First-principles data

Q: What does r2SCAN with HSE06 band edges give for Ba on K's site in K2Zr(BO3)2 (R-3m) (remark: further charges may be stable)?
A: The no. of unpaired electrons for defect charge +1 is 0.00 and the no. of unpaired electrons for defect charge 0 is 1.

Q: What does r2SCAN with HSE06 band edges give for a V_{Bi} center in Bi₂PdZrO₆ (C2) (remark: further charges may be stable)?
A: The no. of unpaired electrons for defect charge -2 is 1 and the no. of unpaired electrons for defect charge -3 is 0.00.

Task: estimate the r2SCAN with HSE06 band edges result for Mg on Y's site in SrY2O4 (Fd-3m).
Answer: no. of unpaired electrons for defect charge +1 0.00, no. of unpaired electrons for defect charge 0 1 and no. of unpaired electrons for defect charge -1 0.00

Task: estimate the r2SCAN with HSE06 band edges result for Ge vacancy in LiCa7Ge3H3 (Pnma) (site 4c at 0.39 0.25 0.42) (remark: further charges may be stable).
Answer: no. of unpaired electrons for defect charge +3 1 and no. of unpaired electrons for defect charge +2 0.00

Task: estimate the r2SCAN with HSE06 band edges result for a C_{As} center in α-magnesium arsenide (site 8a at 0 0 0) (remark: further charges may be stable).
Answer: no. of unpaired electrons for defect charge 0 1 and no. of unpaired electrons for defect charge -1 0.00

Task: estimate the r2SCAN with HSE06 band edges result for a Mn_{Ni} center in AgNiSbS₃ (P2₁2₁2₁) (remark: further charges may be stable).
Answer: no. of unpaired electrons for defect charge +1 4 and no. of unpaired electrons for defect charge 0 3

Task: estimate the r2SCAN with HSE06 band edges result for a Li_{Mg} center in MgCrO₄ (magnesium chromate) (Cmcm) (remark: further charges may be stable).
Answer: no. of unpaired electrons for defect charge 0 1 and no. of unpaired electrons for defect charge -1 0.00

Task: estimate the r2SCAN with HSE06 band edges result for a Fe_{Sb} center in CdSbS₂Cl (Pnma) (remark: further charges may be stable).
Answer: no. of unpaired electrons for defect charge +2 3, no. of unpaired electrons for defect charge +1 4, no. of unpaired electrons for defect charge 0 5 and no. of unpaired electrons for defect charge -1 4

Task: estimate the r2SCAN with HSE06 band edges result for Mg vacancy in Bi2Mg4O9 (P-3c1) (site 4d at 1/3 2/3 0.31) (remark: further charges may be stable).
Answer: no. of unpaired electrons for defect charge +3 1, no. of unpaired electrons for defect charge +2 0.00, no. of unpaired electrons for defect charge +1 1, no. of unpaired electrons for defect charge -1 1 and no. of unpaired electrons for defect charge -2 0.00

Q: What does r2SCAN with HSE06 band edges give for interstitial Mg in MgNb2O6 (Pbcn)?
A: The no. of unpaired electrons for defect charge +2 is 0.00, the no. of unpaired electrons for defect charge +1 is 1 and the no. of unpaired electrons for defect charge 0 is 0.00.

Task: estimate the r2SCAN with HSE06 band edges result for a Mg_{Ga} center in Ga₃AlN₄ (Cm) (site 2a at 0.25 0 0.58) (remark: further charges may be stable).
Answer: no. of unpaired electrons for defect charge 0 1 and no. of unpaired electrons for defect charge -1 0.00

Task: estimate the r2SCAN with HSE06 band edges result for a La_{Ca} center in Ca₂ScSbO₆ (P2₁/c).
Answer: no. of unpaired electrons for defect charge +1 0.00, no. of unpaired electrons for defect charge 0 1 and no. of unpaired electrons for defect charge -1 0.00